{"formula": "Hf3N", "sg": "R-3c", "xc": "DFT (PBEsol)", "ratio of the highest to the lowest resistivity by direction": 1.99, "phonon-limited resistivity at 300 K along the best direction [μΩ cm]": 39.06, "resistivity at 300 K of a square wire 8 nm wide [μΩ cm]": 49.1, "Drude lifetime of the electrons at 300 K [fs]": 8.7, "plasma energy in PBEsol [eV]": 3.10, "phonon-limited resistivity at 77 K by Ziman's formula [μΩ cm]": 9.53}